According to r2SCAN meta-GGA, Sr2Ir2In in C2/c has a N(EF) with SOC of 0.63 per eV per atom. According to r2SCAN meta-GGA, TlZnCe in P63/mmc, No. 194 has a N(EF) with SOC of 0.35 per eV per atom. According to r2SCAN meta-GGA, NiZrHfP in P21/m, No. 11 has a N(EF) with SOC of 0.64 per eV per atom and a cohesive energy per atom with spin-orbit coupling (SOC) of 5.94 eV/atom. At the r2SCAN meta-GGA level, ScTaPt2 in Amm2 shows a N(EF) with SOC of 0.65 per eV per atom and a cohesive energy per atom with spin-orbit coupling (SOC) of 6.39 eV/atom. According to r2SCAN meta-GGA, Pd3IrMg4 in P4/mmm, No. 123 has a N(EF) with SOC of 0.24 per eV per atom. At the r2SCAN meta-GGA level, PdIrZr3 in Cmcm, No. 63 shows a N(EF) with SOC of 0.86 per eV per atom. According to r2SCAN meta-GGA, Co3MnTa2 in R-3m, No. 166 has a N(EF) with SOC of 1.09 per eV per atom and a cohesive energy per atom with spin-orbit coupling (SOC) of 5.49 eV/atom. According to r2SCAN meta-GGA, RhPt4Cu7 in P-3m1 has a N(EF) with SOC of 0.48 per eV per atom and a cohesive energy per atom with spin-orbit coupling (SOC) of 4.52 eV/atom. According to r2SCAN meta-GGA, In2IrCa8 in C2/m, No. 12 has a N(EF) with SOC of 0.80 per eV per atom. At the r2SCAN meta-GGA level, CoHfGe in P-62m, No. 189 shows a N(EF) with SOC of 0.05 per eV per atom. At the r2SCAN+rVV10 level, PtY8Te4S3 in R-3m, No. 166 shows a N(EF) with SOC of 0.39 per eV per atom. According to r2SCAN meta-GGA, ZnAu3Ba2 in Fmmm, No. 69 has a N(EF) with SOC of 0.62 per eV per atom. According to r2SCAN meta-GGA, TbOsGa3 in Pm-3m has a N(EF) with SOC of 0.40 per eV per atom. At the r2SCAN meta-GGA level, CuSb in Cmcm, No. 63 shows a N(EF) with SOC of 0.31 per eV per atom. At the r2SCAN meta-GGA level, Pt5Rh in P4/mmm, No. 123 shows a N(EF) with SOC of 1.42 per eV per atom and a cohesive energy per atom with spin-orbit coupling (SOC) of 5.18 eV/atom. According to r2SCAN meta-GGA, Al6Ir5 in Immm, No. 71 has a N(EF) with SOC of 0.24 per eV per atom and a cohesive energy per atom with spin-orbit coupling (SOC) of 5.82 eV/atom. According to r2SCAN+rVV10, Tl3Ce2CrSe6 in C2/m has a N(EF) with SOC of 0.51 per eV per atom. At the r2SCAN+rVV10 level, InSn2Bi in I4/mmm shows a N(EF) with SOC of 0.52 per eV per atom. At the r2SCAN meta-GGA level, In4Ir2La3 in P-6, No. 174 shows a N(EF) with SOC of 0.55 per eV per atom. According to r2SCAN meta-GGA, Sn5GaMg4 in P4/mmm, No. 123 has a N(EF) with SOC of 0.37 per eV per atom. According to r2SCAN meta-GGA, Au2CoLa4 in C2/m, No. 12 has a N(EF) with SOC of 0.89 per eV per atom. According to r2SCAN meta-GGA, WMoC in P21/c has a N(EF) with SOC of 0.50 per eV per atom. At the r2SCAN meta-GGA level, Li3MnPtO6 in C2 shows a N(EF) with SOC of 0.23 per eV per atom and a cohesive energy per atom with spin-orbit coupling (SOC) of 4.40 eV/atom. At the r2SCAN meta-GGA level, Ir2V3Ta3 in R32, No. 155 shows a N(EF) with SOC of 0.43 per eV per atom and a cohesive energy per atom with spin-orbit coupling (SOC) of 6.70 eV/atom.